DFT results

With HSE, we obtain for C1 Ge1 Si8 in R3m a unit-cell volume (hexagonal axes) of 550.6 Å³ and a number of formula units Z of 3.

Calculations on Ba1 Ca4 Sr2 in P3m1 with PET-MAD-S 1.6 (machine-learned potential) yield a volume of the conventional unit cell of 346.5 Å³ and a number of formula units Z of 1.

Calculations on W2MoO9 in Cmmm with GGA-PBEsol yield a cell volume of 360.5 Å³ and a number of formula units Z of 2.

Calculations on Zn2CdHgSe4 in I-42m with PET-OMAD-S (machine-learned potential) yield a unit cell volume of 403.9 Å³ and a number of formula units Z of 2.

With GGA-PBEsol, we obtain for As1 Ba2 Ga1 Sn1 in P2$_1$/m a unit-cell volume (Z = 2) of 344.3 Å³ and a volume per atom of 34.43 Å³.

Calculations on Fe2 Ge3 Zr3 in Cmcm with r²SCAN yield a volume of the unit cell of 541.8 Å³, a number of atoms in the cell of 32 and a volume per atom of 16.93 Å³.

With rigid-ion Morse (force field), we obtain for Ge1 O4 Si1 in Pmmm a cell volume V of 106.6 Å³, a number of formula units Z of 2 and a volume per atom of 8.883 Å³.

With r²SCAN+U, we obtain for Ca2FeNbO6 in R3 a volume of the conventional unit cell (hexagonal axes) of 378.6 Å³ and a number of atoms in the cell of 30.

Calculations on SrFe2As2 in I4/mmm with r²SCAN+rVV10 yield a unit cell volume of 196.4 Å³ and a number of atoms in the cell of 10.

Calculations on NbSn2S2Se4 in P3m1 with rev-vdW-DF2 yield a unit-cell volume of 206.7 Å³, a number of formula units Z of 1 and a volume per atom of 22.97 Å³.

Calculations on S1 Se1 Zn2 in P3m1 with r²SCAN yield a volume of the unit cell of 169.2 Å³, a number of formula units Z of 2 and a volume per atom of 21.14 Å³.

With r²SCAN, we obtain for Au1 Ga1 in Pnma a volume of the unit cell (Z = 4) of 141.9 Å³.

Calculations on Cd1 Ge1 N2 in Pna2$_1$ with r²SCAN yield a unit cell volume of 210.7 Å³, a number of formula units Z of 4 and a volume per atom of 13.17 Å³.

Calculations on Au1 Ta5 in C2/m with HISS yield a volume of the conventional unit cell (Z = 2) of 213.9 Å³.

Calculations on defect chalcopyrite HgAl$_2$Te$_4$ with r²SCAN+rVV10 yield a volume of the unit cell (14 atoms) of 449.8 Å³.

With r²SCAN, we obtain for Al2 Ta1 Zn1 in P4/mmm a unit cell volume of 62.56 Å³ and a number of formula units Z of 1.

Calculations on Si3Ge5 in P-43m with GGA-PBEsol yield a unit-cell volume (8 atoms) of 173.0 Å³ and a volume per atom of 21.62 Å³.

With HSE, we obtain for Al6 Ir1 Ni1 Pt2 in P3m1 a volume of the unit cell (Z = 1) of 152.8 Å³.

With GGA-PBEsol, we obtain for ordered Si$_{1.5}$Ge$_{0.5}$C in C222 a unit cell volume of 319.8 Å³ and a number of atoms in the cell of 24.

Calculations on MnNi3Rh4 in Pmma with r²SCAN yield a conventional cell volume of 203.4 Å³ and a number of formula units Z of 2.

With r²SCAN+rVV10, we obtain for Rb3 Se3 Te1 V1 in R3m a unit cell volume (hexagonal axes) of 840.0 Å³ and a number of atoms in the cell of 24.

Calculations on Re3 Ta4 in I4/mmm with GGA-PBEsol yield a conventional cell volume of 226.6 Å³ and a number of formula units Z of 2.

Calculations on Bi3 S1 Se2 in P-3m1 with r²SCAN+rVV10 yield a unit cell volume (Z = 2) of 351.1 Å³.

Calculations on La1 Sb1 Sc1 Te1 in R3m with r²SCAN yield a cell volume (hexagonal axes) of 359.4 Å³ and a number of formula units Z of 3.